First-principles data

formula; space group; functional; hole effective mass at 6° from the a axis [m_0]; effective mass of holes in the b direction [m_0]; hole effective mass m_h* at 6° from the (001) normal [m_0]
MnSn5Br12; C2/m; r2SCAN+U+rVV10; 1.5; 1.9; 4.6